Compound, Symmetry, Method, EFG tensor eigenvalue V_zz for Ba [×10²¹ V/m²], Quadrupole asymmetry parameter for barium, Size of the Ba NMR quadrupolar coupling C_Q [MHz], Highest Ba NQR frequency [MHz], EFG tensor eigenvalue V_zz for N [×10²¹ V/m²], Quadrupole asymmetry parameter for nitrogen
C₈H₁₀BaN₂O₇, "C2/c, monoclinic", r2SCAN+rVV10, 5.62, 0.16, 32.1, 16.1, -8.31, 0.09